{"compound": "tetragonal CuRhMg₂Sb₂", "space_group": "I4̄2d", "method": "r²SCAN+rVV10", "unit cell volume [Å³]": 469.7, "number of formula units Z": 4, "volume per atom [Å³]": 19.57}
{"compound": "cubic PbBr₃", "space_group": "Fm3̄m", "method": "HSE06", "unit cell volume [Å³]": 1458, "number of atoms in the cell": 32}
{"compound": "B1 MgS", "method": "r²SCAN", "unit cell volume (8 atoms) [Å³]": 140.2, "volume per atom [Å³]": 17.53}
{"compound": "orthorhombic Ti₃₃Ge₂Si₁₃", "space_group": "F222", "method": "r²SCAN", "unit cell volume [Å³]": 3012, "number of atoms in the cell": 192}
{"compound": "monoclinic CrNb₆", "space_group": "C2/m", "method": "r²SCAN", "unit cell volume (14 atoms) [Å³]": 239.4, "volume per atom [Å³]": 17.10}
{"compound": "Ga5As4P", "space_group": "I-4m2", "method": "r²SCAN+rVV10", "unit cell volume [Å³]": 439.8, "number of formula units Z": 2}
{"compound": "RbCuC2", "space_group": "P4/mmm", "method": "LDA", "unit cell volume [Å³]": 91.91, "number of formula units Z": 1}
{"compound": "K5CuO2Te", "space_group": "P4/mmm", "method": "PBEsol", "unit cell volume (9 atoms) [Å³]": 253.8}
{"compound": "CsKPF6", "space_group": "P3m1", "method": "MS-PBEl", "unit cell volume (9 atoms) [Å³]": 179.8}
{"compound": "monoclinic GaSbSeTe₂", "space_group": "Cm", "method": "r²SCAN+D3(BJ)", "unit cell volume [Å³]": 300.7, "number of formula units Z": 2}
{"compound": "trigonal ZnHgSe₂", "space_group": "P3m1", "method": "PET-OMat-S (machine-learned potential)", "unit cell volume [Å³]": 108.4, "number of formula units Z": 1, "volume per atom [Å³]": 27.09}
{"compound": "hexagonal Ir₃Nb", "space_group": "P6₃/mmc", "method": "HSE06", "unit cell volume (Z = 2) [Å³]": 116.8, "volume per atom [Å³]": 14.60}